Computed values

Crystal & Symmetry & Theory & Remark & Result \\
\hline
EuRhSi & P4/nmm & HSE & doubtful: it relaxed to a cell whose proportions differ from the given one's by over 8% & volume of the conventional unit cell 135.6 Å³; number of atoms in the cell 6; volume per atom 22.60 Å³ \\
Cd2ZnS2Se & Imm2 & r²SCAN & - & conventional cell volume 292.7 Å³; number of atoms in the cell 12 \\
MgCu2GeTe3Se & Cm & HSE & - & conventional cell volume (16 atoms) 434.0 Å³; volume per atom 27.13 Å³ \\
La2PbZrO6 & R3 & GGA-PBEsol & - & volume of the conventional unit cell (hexagonal axes) 479.6 Å³; number of atoms in the cell 30 \\
KBaCo4P4 & Cmmm & r²SCAN & - & unit cell volume 353.6 Å³; number of atoms in the cell 20 \\
CsSrI3 & Cmcm & r²SCAN & - & unit cell volume 970.8 Å³; number of formula units Z 4 \\
Hf2S3 & R-3m & r2SCAN+rVV10 & - & conventional cell volume (hexagonal axes) 301.3 Å³; number of atoms in the cell 15 \\
BaB2ZrO6 & R-3 & PET-MAD-S 1.6 (machine-learned potential) & - & cell volume (hexagonal axes) 393.8 Å³; number of atoms in the cell 30 \\